Y8Ge3SbTe4 [R-3m, no. 166] by r2SCAN+rVV10 → absorption of a small sphere in water (400 to 700 nm) 14 μm²/μm³, absorption of a small sphere in water (700 to 1350 nm) 3.8 μm²/μm³
Al4As2PSb [I-4] by HISS+SOC → calculated smallest direct gap 1.900 eV, hole mass (harmonic mean over directions) 0.289 m_e
interface of Zn0.1875Cd0.8125Se with In0.125Ga0.875Sb grown on InAs(110) by HSE06 + SOC → hole barrier from the first layer into the second -1.560 eV, calculated first layer's gap 1.433 eV, calculated second layer's gap 0.487 eV
coesite (SiO2) [C2/c], interstitial Si by r2SCAN with HSE06 band edges → unpaired electrons (charge -2) 0.00
BaPd(010) deposited on beryllium sulfide (110) by r2SCAN+rVV10 → shortest distance across 3.15 Å, interface dipole -1.30 eV
Au8V [I4/mmm, no. 139] by r2SCAN → field gradient Vzz (V) 1.35 ×10²¹ V/m², quadrupole coupling size (V) 1.70 MHz, highest NQR line (V) 0.364 MHz
Pt2NiCo5 [P4/mmm, no. 123], double counting: fixed, bands: r2scan, kelvin: 600 by r2SCAN+DMFT at 600 K with a fixed double counting, paramagnetic → paramagnet's gap by DMFT 0.0 eV, paramagnet's largest lasting local moment along one axis by DMFT 0.80 μB, largest instantaneous local moment along one axis by DMFT 1.62 μB
B1 LuN by r2SCAN → electronic permittivity 10.8, ionic permittivity 59.4, refractive index 3.29, birefringence 0.000, reflectance below the gap 0.284, electronic polarisability 4.86 Å³ per formula unit
La2Ba2Se5 [Cmcm, no. 63] by r2SCAN+rVV10 → density 5.21 g/cm³, energy above competing phases 53 meV/atom, cohesive energy 5.27 eV/atom
V3GaO9 [C2/c, no. 15] by r2SCAN → energy of formation -2.40 eV/atom
F-43m ZnSe(110) on P21/m HfS3(001) by r2SCAN+rVV10 with HSE06 band edges → valence offset (film less substrate) 0.48 eV, conduction offset (film less substrate) 0.89 eV
AgPd2As [Cmcm, no. 63] by r2SCAN → elastic constant (C11) 119 GPa, elastic constant (C12) 115 GPa, elastic constant (C13) 119 GPa, elastic constant (C22) 153 GPa, elastic constant (C23) 110 GPa, elastic constant (C33) 210 GPa
Remeika phase Sn13Co4Gd3 by r2SCAN → calculated band gap 0.00 eV
ReAlSi [P4/nmm] by r2SCAN → energy above hull 0.0 meV/atom, cohesive energy 5.79 eV/atom, density 9.89 g/cm³, formation energy with spin-orbit coupling -0.489 eV/atom
Zr2PtNiSi4 [Cmc21], Cmc21 order with 50% unlike pairs by revTPSS (remark: doubtful: it includes the strain energy of another functional's geometry) → energy relative to the Pm order -12.82 meV/atom
amorphous InGaZnO4, Sr on In's site by HSE06 (remark: this method missed its lab check; a learned potential made the glass) → standard deviation over sites of the vertical level above valence band (charge 0 to -1) 0.30 eV
CrMgKO4F [Pna21, no. 33] by HSE06 → calculated band gap 4.22 eV
Ti2MnNiPd2Al2 [P-4m2] by r2SCAN → mean Bader basin volume (Ti) 9.5 Å³, mean Bader basin volume (Mn) 16.1 Å³, mean Bader basin volume (Ni) 16.2 Å³, mean Bader basin volume (Pd) 21.5 Å³, mean Bader basin volume (Al) 7.6 Å³
calcite-type VBO3 by r2SCAN+U → spin moment of V 1.61 μB
PbTiO3 [P21/m] by r2SCAN+rVV10 (remark: has imaginary modes) → most imaginary phonon frequency -80 cm-1, highest phonon frequency 796 cm-1, highest longitudinal phonon frequency at gamma 780 cm-1
tetragonal SiS2 [I-42d] by MS1 → calculated smallest direct gap 4.056 eV
Ni2YGe2 [I4/mmm, no. 139] by r2SCAN+U → net moment 0.00 μB/atom
V4Mg2O9 [C2/c, no. 15] by r2SCAN → density 4.41 g/cm³, energy above competing phases 23 meV/atom
RuNiSi [P3m1], Co substituting for Ni (next to 3 Ni, 6 Ru and 5 Si), 1 in 12 by r2SCAN → lattice constant a 4.014 Å, lattice constant c 5.063 Å, mean distance from the doped site to its 14 nearest neighbours 2.638 Å, change in volume per atom -0.175 %